r²SCAN+D4 predicts that orthorhombic Po₄TeTh (Cmcm, no. 63) has a unit cell volume (Z = 4) of 998.4 Å³. PBEsol predicts that AuTlAs2 (C2/m) has a unit cell volume of 184.6 Å³ and a number of atoms in the cell of 8.